First-principles data

* sapphire (Al2O3), pair made of a Zn atom occupying an Al lattice site and a Mg atom occupying an Al lattice site (ZnAl–MgAl): r2SCAN lowest energy found relative to the nearest pair (charge -2, 3.85 Å apart) -0.18 eV
* monoclinic HfO2 [P21/c], F on O's site next to Zr on Hf's site: r2SCAN lowest energy found relative to the nearest pair (charge +1, 4.87 Å apart) 0.01 eV, lowest energy found relative to the nearest pair (charge +1, 4.98 Å apart) 0.02 eV